Computed values

r²SCAN with the coupling to phonons gives Os$_{2}$BaP$_{2}$ (I4/mmm) an electronic heat capacity coefficient γ$_{el}$ (r2SCAN functional) of 5.01 mJ/(mol K²).

r²SCAN with the coupling to phonons predicts that MoB4 (R-3m) has an electronic heat capacity coefficient γ$_{el}$ (r2SCAN functional) of 2.49 mJ/(mol K²).

r²SCAN with the coupling to phonons gives Y2B3C2 (Cmmm) an electronic heat capacity coefficient γ$_{el}$ (r2SCAN functional) of 7.61 mJ/(mol K²).

r²SCAN with the coupling to phonons gives ZnRuLu$_{2}$ (Fm$\bar{3}$m) an electronic heat capacity coefficient γ$_{el}$ (r2SCAN functional) of 7.15 mJ/(mol K²).

r²SCAN with the coupling to phonons predicts that GaZr$_{2}$ (I4/mcm) has an electronic heat capacity coefficient γ$_{el}$ (r2SCAN functional) of 9.09 mJ/(mol K²).

r²SCAN with the coupling to phonons predicts that In$_{2}$RuZr$_{3}$Hf$_{3}$ (P$\bar{6}$2m) has an electronic heat capacity coefficient γ$_{el}$ (r2SCAN functional) of 44.98 mJ/(mol K²).

r²SCAN with the coupling to phonons predicts that SrZnIn3 (I4mm) has an electronic heat capacity coefficient γ$_{el}$ (r2SCAN functional) of 3.59 mJ/(mol K²).

r²SCAN with the coupling to phonons gives PdSrGe$_{3}$ (I4mm) an electronic heat capacity coefficient γ$_{el}$ (r2SCAN functional) of 5.79 mJ/(mol K²).

r²SCAN with the coupling to phonons gives Ta$_{2}$LiS$_{4}$ (P$\bar{3}$m1) an electronic heat capacity coefficient γ$_{el}$ (r2SCAN functional) of 9.01 mJ/(mol K²).

r²SCAN with the coupling to phonons gives CuTlInGa3 (P4/nmm) an electronic heat capacity coefficient γ$_{el}$ (r2SCAN functional) of 9.04 mJ/(mol K²).

r²SCAN with the coupling to phonons gives CdLi$_{4}$B$_{4}$ (P$\bar{3}$m1) an electronic heat capacity coefficient γ$_{el}$ (r2SCAN functional) of 5.24 mJ/(mol K²).

r²SCAN with the coupling to phonons predicts that Th$_{2}$La (I4/mmm) has an electronic heat capacity coefficient γ$_{el}$ (r2SCAN functional) of 28.05 mJ/(mol K²).